Computed values

HSE06, with r2SCAN's spin-orbit correction gives Hg3ZrTe2Cl6 in P21/c a calculated band gap energy E_g of the photodiode material of 3.62 eV.